Calculated properties

r2SCAN+D3(BJ) predicts that NbPt$_{3}$S$_{8}$ (P$\bar{3}$m1) has a unit cell volume (12 atoms) of 228.2 Å³.
r2SCAN gives La$_{2}$Pd$_{2}$Cu (Cmmm) a cell volume V of 232.7 Å³, a number of formula units Z of 2 and a volume per atom of 23.27 Å³.
r2SCAN gives BaBi$_{2}$S$_{4}$ (Cmcm) a volume of the unit cell of 772.0 Å³, a number of formula units Z of 4 and a volume per atom of 27.57 Å³.
r2SCAN gives CaC$_{3}$ (Immm) a cell volume V (16 atoms) of 194.7 Å³.